Calculations on Hf2PtGe [P21/m] with GGA-PBEsol yield a formation energy of -0.89 eV atom⁻¹.

Calculations on ThCu2 [P6/mmm, #191] with r²SCAN yield a formation energy of -0.18 eV atom⁻¹.

Calculations on V2ZnO [Cmcm, #63] with N12 (remark: doubtful: it includes the strain energy of another functional's geometry) yield a formation energy of -0.94 eV atom⁻¹.

Calculations on Zr8Rh4Cu4InSn7 [P2, #3] with r²SCAN yield a formation energy of -0.67 eV atom⁻¹.

Calculations on KScSe2 [R-3m, #166] with GGA-PBEsol yield a formation energy of -1.64 eV atom⁻¹.

Calculations on Zn(H2SO4)2(HSO4)2 [P21/c] with r²SCAN+rVV10 yield a formation energy of -1.32 eV atom⁻¹.

With r²SCAN, we obtain for Ba4Pd3ThO12 [R-3m, #166] a formation energy of -2.16 eV atom⁻¹.

Calculations on Rb3Ge2TaO8 [P-3m1, #164] with r²SCAN yield a formation energy of -2.22 eV atom⁻¹.

Calculations on LuV2O6 [C2/m, #12] with HSE yield a formation energy of -2.84 eV atom⁻¹.

With DFT-LDA, we obtain for C2H4FNS [P-1] (remark: doubtful: it includes the strain energy of another functional's geometry) a formation energy of -0.47 eV atom⁻¹.

Calculations on SrCu2F8 [I-4, #82] with r²SCAN yield a formation energy of -2.31 eV atom⁻¹.

Calculations on CaAuAs [P63/mmc, #194] with r²SCAN yield a formation energy of -0.99 eV atom⁻¹.

Calculations on V4Fe5Al [P4/mmm, #123] with r²SCAN+rVV10 (remark: doubtful: it includes the strain energy of another functional's geometry) yield a formation energy of -0.11 eV atom⁻¹.

Calculations on Sn4H8N2S2 [C2/c, #15] with DFT-LDA (remark: doubtful: it includes the strain energy of another functional's geometry) yield a formation energy of 0.12 eV atom⁻¹.

Calculations on YSc2N3 [Cmcm, #63] with r²SCAN+D3(BJ) yield a formation energy of -2.03 eV atom⁻¹.

With DFT-LDA, we obtain for CuHg2GaSe3S [Cm, #8] (remark: doubtful: it includes the strain energy of another functional's geometry) a formation energy of -0.33 eV atom⁻¹.